Simulation summary

| Formula | Space group | Method | Remark | Result |
|---|---|---|---|---|
| cubic iron germanide | - | optB86b-vdW | - | conventional cell volume 99.20 Å³; number of formula units Z 4 |
| orthorhombic SrSc2S4 | Pnma | r²SCAN+rVV10 | - | conventional cell volume (28 atoms) 600.9 Å³; volume per atom 21.46 Å³ |
| Ge2SSeTe2 | Imm2 | MACE-MPA-0 (machine-learned potential) | doubtful: it relaxed to a cell whose proportions differ from the given one's by over 8% | volume of the conventional unit cell 306.5 Å³; number of atoms in the cell 12 |
| monoclinic K3Au3Cl8 | C2/c | r²SCAN+rVV10 | - | volume of the conventional unit cell (56 atoms) 1474 Å³; volume per atom 26.32 Å³ |
| orthorhombic RhGa2O6 | Pnnm | r2SCAN meta-GGA | - | cell volume 191.1 Å³; number of formula units Z 2 |
| monoclinic RbKPb2S3 | Cc | r²SCAN+rVV10 | - | volume of the conventional unit cell (Z = 4) 863.5 Å³ |
| CsCl-type LuHg | Pm-3m | PBE+D3 | - | unit cell volume (2 atoms) 47.42 Å³; volume per atom 23.71 Å³ |
| Heusler ZrCu2Al | - | r2SCAN meta-GGA | - | volume of the conventional unit cell (Z = 4) 238.7 Å³ |
| monoclinic YbNb8C6As4 | P2/m | r2SCAN meta-GGA | - | volume of the unit cell 282.5 Å³; number of atoms in the cell 19; volume per atom 14.87 Å³ |
| orthorhombic NaTiON | Pmmn | r2SCAN meta-GGA | - | cell volume V (8 atoms) 102.6 Å³; volume per atom 12.83 Å³ |
| Na6Fe4O9 | C2 | r2SCAN meta-GGA | - | cell volume V (Z = 2) 493.2 Å³ |
| Au3ZnGa | P21/m | r2SCAN meta-GGA | - | unit cell volume 173.4 Å³; number of atoms in the cell 10 |
| orthorhombic CsRbPdSe2 | Imm2 | HSE06 hybrid DFT | - | volume of the conventional unit cell (10 atoms) 314.3 Å³ |
| orthorhombic Ca2Cu2Ga | Immm | r2SCAN meta-GGA | - | cell volume 204.5 Å³; number of formula units Z 2; volume per atom 20.45 Å³ |
| orthorhombic TaSiGe | Fmm2 | HSE06 hybrid DFT | - | unit cell volume 183.0 Å³; number of formula units Z 4 |
| cubic ZrTl3 | Pm-3m | r2SCAN meta-GGA | - | unit-cell volume (4 atoms) 97.44 Å³; volume per atom 24.36 Å³ |
| hexagonal Nb3S4 | P63/m | B3LYP | - | unit cell volume (Z = 2) 283.5 Å³; volume per atom 20.25 Å³ |
| monoclinic MgAl6O10 | Cm | r2SCAN meta-GGA | - | unit cell volume 1266 Å³; number of atoms in the cell 136 |
| trigonal Sc5Hf3Hg3B12N | P3m1 | r2SCAN meta-GGA | - | cell volume V 289.4 Å³; number of formula units Z 1 |
| rhombohedral zinc hexafluorozirconate | R-3 | BEEF-vdW | - | conventional cell volume (hexagonal axes, Z = 3) 379.7 Å³ |
| orthorhombic KCuH2O2 | Amm2 | DFT (PBE) | - | volume of the unit cell 150.6 Å³; number of formula units Z 2 |
| orthorhombic Ti4Ta4CN7 | Amm2 | MACE-MPA-0 (machine-learned potential) | - | volume of the unit cell (Z = 2) 325.7 Å³; volume per atom 10.18 Å³ |
| AlCu | P-6m2 | EAM (force field) | doubtful: it relaxed to a cell whose proportions differ from the given one's by over 8% | volume of the conventional unit cell 28.66 Å³; number of formula units Z 1 |
| orthorhombic TiCoNi2Al2 | Amm2 | MACE-MPA-0 (machine-learned potential) | - | cell volume V 150.7 Å³; number of atoms in the cell 12; volume per atom 12.56 Å³ |
| orthorhombic Zr2Zn2In | Cmmm | r2SCAN meta-GGA | - | volume of the conventional unit cell (10 atoms) 188.8 Å³ |
| rock-salt TiN | Fm-3m | DFT (PBEsol) | - | unit cell volume 74.64 Å³; number of atoms in the cell 8; volume per atom 9.331 Å³ |
| orthorhombic WMo2Ru5 | Fmm2 | DFT (PBEsol) | - | cell volume (Z = 4) 451.6 Å³ |
| Ba8Ag2As2Se3S | P-4m2 | r2SCAN meta-GGA | - | unit cell volume 597.8 Å³; number of atoms in the cell 16 |
| orthorhombic V12MnSn3 | Pmmm | r2SCAN meta-GGA | - | cell volume (16 atoms) 233.3 Å³; volume per atom 14.58 Å³ |
| monoclinic Zn3CdSe2S2 | Pm | Stillinger-Weber (force field) | - | volume of the conventional unit cell (8 atoms) 180.2 Å³ |
| tetragonal Ag7Cu3 | P4/mmm | MACE-MPA-0 (machine-learned potential) | - | unit-cell volume 162.5 Å³; number of formula units Z 1; volume per atom 16.25 Å³ |
| AuGa2 | Fm-3m | rVV10 | - | cell volume V 250.8 Å³; number of formula units Z 4 |